Calculated properties

crystal & symmetry & functional & result \\
\hline
NpPS4 & I41/acd & r2SCAN & average frequency weighted by the Np partial VDOS 78 cm^-1; average frequency weighted by the P partial VDOS 414 cm^-1; average frequency weighted by the S partial VDOS 242 cm^-1 \\
Ag2BeGeS4 & I-4 & r2SCAN & average frequency weighted by the Ag partial VDOS 70 cm^-1; average frequency weighted by the Be partial VDOS 461 cm^-1; average frequency weighted by the Ge partial VDOS 206 cm^-1; average frequency weighted by the S partial VDOS 263 cm^-1 \\
BaAgSb & P63/mmc & r²SCAN+rVV10 & average frequency weighted by the Ba partial VDOS 81 cm^-1; average frequency weighted by the Ag partial VDOS 89 cm^-1; average frequency weighted by the Sb partial VDOS 105 cm^-1 \\
SrV4O10 & P-1, triclinic & r²SCAN+U & average frequency weighted by the Sr partial VDOS 117 cm^-1; average frequency weighted by the V partial VDOS 355 cm^-1; average frequency weighted by the O partial VDOS 442 cm^-1 \\
FeAs4 & C2/m, monoclinic & r2SCAN & average frequency weighted by the Fe partial VDOS 262 cm^-1; average frequency weighted by the As partial VDOS 193 cm^-1 \\
C14H12Co3N2O12 & P-1, triclinic & r²SCAN+rVV10 & average frequency weighted by the N partial VDOS 735 cm^-1; average frequency weighted by the H partial VDOS 1688 cm^-1; average frequency weighted by the Co partial VDOS 200 cm^-1; average frequency weighted by the C partial VDOS 908 cm^-1; average frequency weighted by the O partial VDOS 474 cm^-1 \\
C4H10Hg2O6P2 & P21/c, monoclinic & r²SCAN+rVV10 & average frequency weighted by the Hg partial VDOS 83 cm^-1; average frequency weighted by the H partial VDOS 1639 cm^-1; average frequency weighted by the C partial VDOS 797 cm^-1; average frequency weighted by the P partial VDOS 601 cm^-1; average frequency weighted by the O partial VDOS 468 cm^-1 \\
Ba2CuO2F & R-3m, rhombohedral & r2SCAN & average frequency weighted by the Ba partial VDOS 95 cm^-1; average frequency weighted by the Cu partial VDOS 167 cm^-1; average frequency weighted by the O partial VDOS 373 cm^-1; average frequency weighted by the F partial VDOS 153 cm^-1 \\
Sc4Te5Se & C2/m, monoclinic & r²SCAN+rVV10 & average frequency weighted by the Sc partial VDOS 178 cm^-1; average frequency weighted by the Te partial VDOS 101 cm^-1; average frequency weighted by the Se partial VDOS 129 cm^-1 \\
BaAg2SiSe4 & I222, orthorhombic & r²SCAN+rVV10 & average frequency weighted by the Ag partial VDOS 72 cm^-1; average frequency weighted by the Ba partial VDOS 80 cm^-1; average frequency weighted by the Si partial VDOS 364 cm^-1; average frequency weighted by the Se partial VDOS 140 cm^-1 \\
Zn2Co3O8 & P-1, triclinic & r²SCAN+U & average frequency weighted by the Zn partial VDOS 173 cm^-1; average frequency weighted by the Co partial VDOS 358 cm^-1; average frequency weighted by the O partial VDOS 493 cm^-1 \\
BaB5O7F3 & Cmc21, orthorhombic & r2SCAN & average frequency weighted by the Ba partial VDOS 114 cm^-1; average frequency weighted by the B partial VDOS 887 cm^-1; average frequency weighted by the O partial VDOS 590 cm^-1; average frequency weighted by the F partial VDOS 345 cm^-1 \\
Ho2CuGe4O12 & P-1, triclinic & r2SCAN & average frequency weighted by the Ho partial VDOS 140 cm^-1; average frequency weighted by the Cu partial VDOS 204 cm^-1; average frequency weighted by the Ge partial VDOS 301 cm^-1; average frequency weighted by the O partial VDOS 471 cm^-1 \\
Zr9V4S & Cmcm, orthorhombic & r2SCAN & average frequency weighted by the Zr partial VDOS 131 cm^-1; average frequency weighted by the V partial VDOS 170 cm^-1; average frequency weighted by the S partial VDOS 248 cm^-1 \\
Na2PtO3 & Fddd, orthorhombic & r2SCAN & average frequency weighted by the Na partial VDOS 236 cm^-1; average frequency weighted by the Pt partial VDOS 192 cm^-1; average frequency weighted by the O partial VDOS 461 cm^-1 \\
Nb5Si3 & I4/mcm, tetragonal & r2SCAN & average frequency weighted by the Nb partial VDOS 187 cm^-1; average frequency weighted by the Si partial VDOS 320 cm^-1 \\